Calculated properties

* ZrZn in Pm-3m, cubic: r²SCAN permittivity at 633 nm (ε1) 8.7, permittivity at 633 nm (ε2) 30
* ω-RhCu2Al7: r²SCAN permittivity at 633 nm (ε1) 3.3, permittivity at 633 nm (ε2) 36
* Ag3Zn4 in Immm, orthorhombic: r²SCAN permittivity at 633 nm (ε1) -16, permittivity at 633 nm (ε2) 14
* LaAuGa in Pnma, orthorhombic: r²SCAN permittivity at 633 nm (ε1) 0.31, permittivity at 633 nm (ε2) 18
* Sr2RhAuAl4 in Amm2, orthorhombic: r²SCAN permittivity at 633 nm (ε1) -5.2, permittivity at 633 nm (ε2) 10
* Sc6RhIr5 in Cmmm, orthorhombic: r²SCAN permittivity at 633 nm (ε1) -9.1, permittivity at 633 nm (ε2) 12
* Zr2Ni in Pnma: r²SCAN permittivity at 633 nm (ε1) 2.7, permittivity at 633 nm (ε2) 21
* La3Rh2Ir in C2/m: r²SCAN permittivity at 633 nm (ε1) 8.8, permittivity at 633 nm (ε2) 14
* Sr2PtGa in R3m: r2SCAN+rVV10 permittivity at 633 nm (ε1) -6.6, permittivity at 633 nm (ε2) 7.5
* LaAu in Pnma, orthorhombic: r²SCAN permittivity at 633 nm (ε1) -7.4, permittivity at 633 nm (ε2) 14
* SrMgRhSn2 in P4/nmm: r²SCAN permittivity at 633 nm (ε1) -0.16, permittivity at 633 nm (ε2) 13
* BaAgGaSn2 in I-4m2, tetragonal: r²SCAN permittivity at 633 nm (ε1) 3.1, permittivity at 633 nm (ε2) 25
* Ag2ZnGa5 in C2/m, monoclinic: r²SCAN permittivity at 633 nm (ε1) -33, permittivity at 633 nm (ε2) 27
* CaSc5In6 in Immm, orthorhombic: r²SCAN permittivity at 633 nm (ε1) 0.37, permittivity at 633 nm (ε2) 21
* Ba2RhIrN2 in Pmmm: r²SCAN permittivity at 633 nm (ε1) -0.31, permittivity at 633 nm (ε2) 4.5
* VCoPt2 in P4/mmm: r²SCAN permittivity at 633 nm (ε1) -1.8, permittivity at 633 nm (ε2) 49
* SrCuGa2Si in Imm2, orthorhombic: r²SCAN permittivity at 633 nm (ε1) 6.4, permittivity at 633 nm (ε2) 18
* La4Ni2Ga5 in P2/m, monoclinic: r²SCAN permittivity at 633 nm (ε1) -1.2, permittivity at 633 nm (ε2) 22
* Ta4NbMn5 in P4/mmm: r²SCAN permittivity at 633 nm (ε1) 22, permittivity at 633 nm (ε2) 37
* ScNiCu in Cmcm: r²SCAN permittivity at 633 nm (ε1) -3.4, permittivity at 633 nm (ε2) 19
* Ca2RhGa6 in C2/m, monoclinic: r²SCAN permittivity at 633 nm (ε1) -5.3, permittivity at 633 nm (ε2) 28
* Pt9Cu2Au in P4/mmm: r²SCAN permittivity at 633 nm (ε1) -19, permittivity at 633 nm (ε2) 22
* V4AgGaC2 in P-6m2, hexagonal: r²SCAN permittivity at 633 nm (ε1) 0.80, permittivity at 633 nm (ε2) 24
* YMgCu2Si2 in P-3m1, trigonal: r²SCAN permittivity at 633 nm (ε1) 3.1, permittivity at 633 nm (ε2) 16